Simulation summary

r²SCAN predicts that Na3NiHfV3O12 in Ia-3 has a D_calc of 4.44 g cm⁻³, an energy above the lowest-energy combination of other phases of -19 meV atom⁻¹ and a cohesive energy of the solid of 5.70 eV per atom.

r²SCAN predicts that MnHfTi4N5 in No. 129 has a D_calc of 7.25 g cm⁻³, an energy above the lowest-energy combination of other phases of 44 meV atom⁻¹, a cohesive energy of the solid of 6.47 eV per atom and a N(EF) of 0.46 per eV per atom.

r²SCAN gives Ti6SnN3 in No. 36 a D_calc of 5.71 g cm⁻³, an energy above the lowest-energy combination of other phases of 82 meV atom⁻¹, a cohesive energy of the solid of 5.87 eV per atom and a N(EF) of 0.45 per eV per atom.

r²SCAN predicts that Zr3Ir4Ge4 in No. 71 has a D_calc of 12.02 g cm⁻³, a mean nearest-neighbor separation of 2.560 Å, a unit cell dimension a of 3.961 Å, a b lattice parameter of 7.008 Å, a unit cell dimension c of 13.27 Å and an average of the 10 shortest interatomic distances from the Ir site of 2.756 Å.